Calculated properties

Within DFT (LDA), titanium dioxide(B) is found to have a unit-cell volume (Z = 8) of 277.2 Å³.

Within DFT (r2SCAN), trigonal FePdPt<sub>9</sub>Cr<sub>2</sub>Te<sub>20</sub> in P3m1 is found to have a unit cell volume of 842.2 Å³ and a number of formula units Z of 1.